Calculated properties

## Gd5Sn4 (space group Pnma)
r2SCAN results
DOS at E_F: 0.35 per eV per atom